{"formula": "Cd2SeTe", "sg": "P3m1", "xc": "bond-order (force field)", "conventional cell volume [Å³]": 122.7, "number of formula units Z": 1}